Computed values

compound & symmetry & method & result & experiment \\
\hline
HgTl$_2$SiSe$_4$ & I-42m & r2SCAN+rVV10 & G 13.1 GPa; elastic modulus (E) 34.8 GPa; negative ratio of transverse to axial strain 0.32; theoretical density 7.39 g/cm^3; inverse volume compressibility 32.3 GPa; universal anisotropic index 0.71 & density = 7.39 g/cm³ (tetragonal, X-ray density) \\
GaZn$_3$NdBaO$_7$ & P6$_3$mc & r2SCAN meta-GGA & G 37.0 GPa; elastic modulus (E) 101 GPa; negative ratio of transverse to axial strain 0.36; theoretical density 5.84 g/cm^3; inverse volume compressibility 123 GPa; universal anisotropic index 0.05 & - \\
SrSCl & Immm & r2SCAN+U & G 14 GPa; elastic modulus (E) 37 GPa & - \\
Ca3GeSi2O9 & P-1 & r2SCAN meta-GGA & G 46.7 GPa; elastic modulus (E) 120 GPa; negative ratio of transverse to axial strain 0.29; theoretical density 3.19 g/cm^3; inverse volume compressibility 94.4 GPa; universal anisotropic index 0.75 & - \\
RuMnYSi$_2$ & I-4m2 & r2SCAN meta-GGA & G 88.3 GPa; elastic modulus (E) 220 GPa; negative ratio of transverse to axial strain 0.24; theoretical density 6.14 g/cm^3; inverse volume compressibility 144 GPa; universal anisotropic index 0.13 & - \\
GaHf$_3$C & Cmcm & r2SCAN meta-GGA & G 110 GPa; elastic modulus (E) 267 GPa & - \\
palladium(II) bromide & C2/c & r2SCAN+rVV10 & G 7.1 GPa; elastic modulus (E) 18.6 GPa; negative ratio of transverse to axial strain 0.31; theoretical density 5.50 g/cm^3; inverse volume compressibility 15.4 GPa; universal anisotropic index 2.3 & PdBr2 (amorphous): density = 5.173 g/cm³ (288 K) \\
Ir$_2$MgSc$_2$Sb$_2$ & P-4m2 & r2SCAN meta-GGA & G 58 GPa; elastic modulus (E) 153 GPa & - \\
InSb$_2$Se$_3$S$_3$ & P-31m & r2SCAN+rVV10 & G 16 GPa; elastic modulus (E) 40 GPa & - \\
Y3Rh2Ag & P4/mmm & r2SCAN meta-GGA & G 31.5 GPa; elastic modulus (E) 85.1 GPa; negative ratio of transverse to axial strain 0.35; theoretical density 7.56 g/cm^3; inverse volume compressibility 95.0 GPa; universal anisotropic index 0.07 & - \\
MnNaCs$_2$F$_6$ & C2/m & r2SCAN+U & G 18.3 GPa; elastic modulus (E) 47.2 GPa; negative ratio of transverse to axial strain 0.29; theoretical density 4.42 g/cm^3; inverse volume compressibility 37.7 GPa; universal anisotropic index 0.12 & - \\
BiInP2S6 & R3 & r2SCAN meta-GGA & G 5 GPa; elastic modulus (E) 14 GPa & - \\